- Sr2LaPaP4 [P2/m, No. 10]: r2SCAN+rVV10 ⟨V_Bader⟩(Sr) 19.6 Å^3, ⟨V_Bader⟩(La) 21.8 Å^3, ⟨V_Bader⟩(Pa) 21.0 Å^3, ⟨V_Bader⟩(P) 33.5 Å^3
- La6AgIn2 [P-62m, No. 189]: DFT-r2SCAN ⟨V_Bader⟩(La) 30.6 Å^3, ⟨V_Bader⟩(Ag) 32.9 Å^3, ⟨V_Bader⟩(In) 39.2 Å^3
- La3Zn2In3 [Immm, No. 71]: DFT-r2SCAN ⟨V_Bader⟩(La) 24.9 Å^3, ⟨V_Bader⟩(Zn) 20.6 Å^3, ⟨V_Bader⟩(In) 31.4 Å^3
- SrEr2O4 [Pnma]: DFT-r2SCAN ⟨V_Bader⟩(Sr) 16.1 Å^3, ⟨V_Bader⟩(Er) 12.6 Å^3, ⟨V_Bader⟩(O) 14.5 Å^3